Simulation summary

formula, symmetry, theory, remark, result
Cd4CsFe5S12, "P1, #1", DFT (r2SCAN), -, largest atomic magnetic moment 3.55 μ_B; saturation magnetization 0.00 T; energetic preference for ferromagnetism over the lowest-lying alternative ordering -328 meV per magnetic atom
NbIr3, Pm-3m, DFT (r2SCAN), -, C11 567 GPa; C12 225 GPa; C44 266 GPa
AuHf2, "I4/mmm, #139", DFT (r2SCAN), -, rigidity modulus 65 GPa; Young's modulus of elasticity 170 GPa
Au3Ba2Mg, "Fmmm, #69", DFT (r2SCAN), -, avg. Bader vol. (Ba) 28.4 Å³; avg. Bader vol. (Mg) 12.1 Å³; avg. Bader vol. (Au) 36.1 Å³
a-Hf0.7P0.3O2.15/GaN insulator-semiconductor interface, -, r2SCAN with hybrid band edges, a learned potential made the glass; this method failed a lab check: barrier for electrons, electron injection barrier 2.552 eV
Ga4PdPtSc2, "Amm2, #38", DFT (r2SCAN), -, Re(ε) at 633 nm 0.67; Im(ε) at 633 nm 20
amorphous Si60La24B16 oxide, -, r2SCAN+rVV10, a learned potential made the glass; this method failed its lab check; its conductivities tend to be low, kAF (T = 100 K) 0.351 W/m-K; kAF (T = 150 K) 0.464 W/m-K; kAF (T = 200 K) 0.543 W/m-K; kAF (T = 250 K) 0.600 W/m-K; kAF (T = 400 K) 0.703 W/m-K; kAF (T = 500 K) 0.742 W/m-K
Ca2CuZn2P3, P63/mmc, DFT (r2SCAN), -, rms thermal displacement of P atoms parallel to c at 298 K 0.089 Å; P RMS displacement ⊥ c at 298 K 0.075 Å